Simulation summary

Crystal	Space group	System	Functional	Result
titanium aluminum nitride Ti6Al2N	Fm-3m, #225	neutral Al vacancy, 36-atom cell	r2SCAN+D3(BJ)-ATM	DOS near EF (about ±0.4 eV) 1.020 states/eV per atom
CoSb2O6	P42/mnm, #136	-	r2SCAN+U	centroid of the Co-projected phonon DOS 224 1/cm; centroid of the Sb-projected phonon DOS 241 1/cm; centroid of the O-projected phonon DOS 476 1/cm
C6H4Br2	P21/c, #14	-	r2SCAN+rVV10	conduction-band density-of-states effective mass 3.7 m0; effective conduction band density of states (300 K) 1.8e+20 cm⁻³; E_CB2 − E_CB1 0.00 eV; hole effective mass mh* 3.8 m0; mh* (DOS) 11 m0; effective valence band density of states (300 K) 9.5e+20 cm⁻³
intermetallic Mg3Sc4Cu	P4/mmm, #123	-	LDA	DOS near EF (about ±0.2 eV) 1.159 states/eV per atom
La2NiPt	P21/m	-	r²SCAN	La-5d N(EF) per eV per La atom 0.91; La-4f N(EF) per eV per La atom 0.091; Ni-3d N(EF) per eV per Ni atom 0.30; Pt-5d N(EF) per eV per Pt atom 0.13
intermetallic Sr3Pt3Ga	C2/m, #12	-	r²SCAN	ρλ along the worst axis 46.9 ×10⁻¹⁶ Ω m²
LaNiRhGaP	P4/nmm	-	r²SCAN	free-carrier plasma frequency 4.49 eV; root-mean-square Fermi velocity 4.11 ×10⁵ m/s; electrical resistivity times electron MFP 10.9 ×10⁻¹⁶ Ω m²; ωp,min 3.80 eV; largest principal plasma frequency 4.79 eV; resistivity scaling figure of merit ρλ for the best axis 10.1 ×10⁻¹⁶ Ω m²
C9H5N3S	P-1	-	r2SCAN+rVV10	elastic constant C24 0.2 GPa; elastic constant C25 2.8 GPa; elastic constant C26 0.6 GPa; elastic constant C34 11.8 GPa; elastic constant C35 5.1 GPa; elastic constant C36 3.5 GPa